Calculated properties

Task: estimate the r2SCAN result for Ag2PdO2 (Immm, no. 71).
Answer: unit-cell volume 136.2 Å³ and number of formula units Z 2

Q: What does r2SCAN give for Sc3As2 (Pnma)?
A: The unit-cell volume (Z = 4) is 409.0 Å³ and the volume per atom is 20.45 Å³.

Task: estimate the r2SCAN result for Pd5Se (C2/m, no. 12).
Answer: unit-cell volume 184.6 Å³ and number of atoms in the cell 12

Q: What does SOGGA give for NaPH2 (Imm2)?
A: The unit-cell volume is 117.5 Å³, the number of formula units Z is 2 and the volume per atom is 14.69 Å³.

Q: What does r2SCAN give for Y2Hf3N4 (P-3m1, no. 164)?
A: The unit-cell volume (9 atoms) is 127.0 Å³.

Task: estimate the r2SCAN+rVV10 result for Mn2Zn3Sb4 (Cm, no. 8).
Answer: unit-cell volume 3260 Å³ and number of formula units Z 16

Q: What does r2SCAN give for ε-Bi2O3 (Pccn, no. 56)?
A: The unit-cell volume is 363.8 Å³ and the number of atoms in the cell is 20.

Q: What does r2SCAN give for La4PtCu3 (Pmm2, no. 25)?
A: The unit-cell volume (8 atoms) is 201.9 Å³ and the volume per atom is 25.24 Å³.

Q: What does r2SCAN give for Ti4AlSiN2 (P-6m2, no. 187)?
A: The unit-cell volume (8 atoms) is 101.2 Å³.

Q: What does PBEsol give for Pd3Co3GeSi2 (P-6, no. 174)?
A: The unit-cell volume (9 atoms) is 112.8 Å³.

Task: estimate the r2SCAN result for fluorite-type SrF2.
Answer: unit-cell volume (12 atoms) 194.3 Å³

Task: estimate the r2SCAN+rVV10 result for NaAuTe (P63/mmc, no. 194).
Answer: unit-cell volume (Z = 2) 154.4 Å³